{"compound": "orthorhombic PdPtI8", "space_group": "Cmmm, no. 65", "method": "rev-vdW-DF2", "cell volume (20 atoms) [Å³]": 669.4, "volume per atom [Å³]": 33.47}